| Compound | Symmetry | Theory | Reflectivity for light of wavelength 450 nm [%] | Reflectivity for light of wavelength 550 nm [%] | Reflectivity for light of wavelength 633 nm [%] | Reflectivity for light of wavelength 650 nm [%] |
|---|---|---|---|---|---|---|
| CuY4S3 | Cmmm, no. 65 | DFT-r2SCAN | 30 | 42 | 48 | 48 |
| GaZnBa | P-1, no. 2 | DFT-r2SCAN | 45 | 46 | 48 | 48 |
| CuMn2O4 | I41/amd | r2SCAN+U | 10 | 29 | 47 | 47 |
| Ca3MgAg8 | R3m | DFT-r2SCAN | 58 | 78 | 83 | 84 |
| Ru3LaSi2 | P6/mmm, no. 191 | DFT-r2SCAN | 49 | 46 | 49 | 49 |
| AlGe | Cm, no. 8 | DFT-r2SCAN | 55 | 48 | 49 | 50 |
| Y6Si2PSe3 | C2/m | DFT-r2SCAN | 31 | 32 | 35 | 36 |
| NbTaP2 | Imm2, no. 44 | DFT-r2SCAN | 45 | 49 | 49 | 49 |
| Cu5Pd | Amm2, no. 38 | DFT-r2SCAN | 59 | 64 | 68 | 68 |
| Sn2BiBa3O9 | P-3m1, no. 164 | DFT-r2SCAN | 17 | 16 | 13 | 12 |
| In5Ni2Zr | I4/mmm, no. 139 | DFT-r2SCAN | 54 | 54 | 55 | 55 |
| Au5AgPd2Ca2 | P4/mbm, no. 127 | DFT-r2SCAN | 45 | 49 | 56 | 58 |
| Ir4Sr3Ge4 | Immm, no. 71 | DFT-r2SCAN | 48 | 53 | 54 | 53 |
| AuRuV | P4/nmm, no. 129 | DFT-r2SCAN | 63 | 64 | 62 | 62 |
| ScHf2AlC | P4/mmm | DFT-r2SCAN | 56 | 50 | 47 | 46 |
| InCu10Sr | Pmmm, no. 47 | DFT-r2SCAN | 59 | 65 | 70 | 72 |